{"compound": "C5H9NO3S", "space_group": "P1", "system": "pressure: 4.5 GPa", "method": "rVV10", "lowest optical-branch frequency at the BZ center (negative for an imaginary mode) [1/cm]": 99.77}
{"compound": "Ca5As3F", "space_group": "I4/mcm", "system": "hole transport", "method": "r2SCAN with spin–orbit coupling", "Seebeck coefficient α for a doping density of 1e+18/cm³ at 300 K [μV/K]": 405, "Seebeck coefficient α for a doping density of 1e+19/cm³ at 300 K [μV/K]": 218, "Seebeck coefficient α for a doping density of 1e+20/cm³ at 300 K [μV/K]": 97, "Seebeck coefficient α for a doping density of 1e+21/cm³ at 300 K [μV/K]": 36}
{"compound": "YScSe3", "space_group": "C2/m", "system": "Mg on Y's site", "method": "hybrid DFT (HSE06)", "remark": "further charges may be stable", "acceptor ionization energy (0/-1) [eV]": 0.01, "Ec − ε(0/-1) [eV]": 1.43}
{"compound": "TlRbS2", "space_group": "R-3m", "method": "r2SCAN+rVV10", "enthalpy of formation [eV/atom]": -0.72}
{"compound": "Mg3NCl2I", "space_group": "Pm", "method": "PBEsol+SOC", "calculated direct gap Eg,dir [eV]": 2.102}
{"compound": "BaAu2F12", "space_group": "P-4m2", "system": "holes", "method": "r2SCAN with spin–orbit coupling", "remark": "The holes are so heavy that they may hop rather than move in bands, which the calculation assumes", "Seebeck coefficient α for a doping density of 1e+18/cm³ at 300 K [μV/K]": 698, "Seebeck coefficient α for a doping density of 1e+19/cm³ at 300 K [μV/K]": 500, "Seebeck coefficient α for a doping density of 1e+20/cm³ at 300 K [μV/K]": 307, "Seebeck coefficient α for a doping density of 1e+21/cm³ at 300 K [μV/K]": 142}
{"compound": "HfTiAl2", "space_group": "P4/mmm", "system": "Zr substituting for Hf, 1 in 8", "method": "r2SCAN+SOC", "electronic DOS in a window of about ±0.4 eV centered on the Fermi energy [states/eV per atom]": 0.734}
{"compound": "Al9Ni3Y", "space_group": "R32", "system": "neutral V_{Ni} center, in the nickel-rich limit", "method": "DFT (r2SCAN)", "formation energy of the unrelaxed defect [eV]": 3.09, "variation of the total magnetic moment [Bohr magnetons]": 0.0}
{"compound": "AlRhMo2", "space_group": "P4/mmm", "system": "lattice parameters set to Mo2RhCo values", "method": "DFT-LDA", "calculated Eg [eV]": 0.00}
{"compound": "AgKSe", "space_group": "P4/nmm", "method": "r2SCAN with spin–orbit coupling", "remark": "The undoped crystal's own electrons and holes change the coefficient by 10 μV/K or more up to 10¹⁸ per cm³ at 900 K, and the second set's often at heavier doping and lower temperature too. Those values hang on the gap, and on giving electrons and holes the same relaxation time. r2SCAN usually makes a gap too narrow. HSE06 gives these bands a gap of 1.34 eV", "number density of carriers of each sign without doping at 600 K [cm^-3]": 5.6e+15, "number density of carriers of each sign without doping at 900 K [cm^-3]": 2e+17}
{"compound": "C54 titanium disilicide(111) surface", "system": "terminated by Si over Si and Ti", "method": "DFT (r2SCAN)", "surface energy [J m-2]": 1.62}
{"compound": "BiNiSe", "system": "(001)-oriented slab, approximately 9 Å thick, with As on the outermost Bi sites", "method": "DFT (PBEsol)", "calculated Eg [eV]": 0.00}
{"compound": "Bi2InMg9", "space_group": "P4/mmm", "method": "DFT (r2SCAN)", "reflectance at a wavelength of 450 nm [%]": 76, "reflectance at a wavelength of 550 nm [%]": 71, "reflectance at a wavelength of 633 nm [%]": 70, "reflectance at a wavelength of 650 nm [%]": 69}
{"compound": "strontium gallium tantalate", "space_group": "C2/m", "system": "at T = 600 K", "method": "DFT (r2SCAN)", "a-axis phonon thermal conductivity κph [W/m-K]": 2.6, "κL along b [W/m-K]": 2.6, "LTC along the c-axis [W/m-K]": 2.8}
{"compound": "Pu2TlLiTe4", "space_group": "Cm", "method": "r2SCAN+rVV10", "average atomic basin volume of lithium from Bader analysis [Å^3]": 3.7, "average atomic basin volume of thallium from Bader analysis [Å^3]": 32.5, "average atomic basin volume of plutonium from Bader analysis [Å^3]": 23.5, "average atomic basin volume of tellurium from Bader analysis [Å^3]": 45.3}
{"compound": "ZnRu5Sc2B2", "space_group": "P4/mbm", "method": "DFT (r2SCAN)", "boron 2p occupation number per atom": 2.4, "B 2p-band center vs. EF (occupied states) [eV]": -3.87}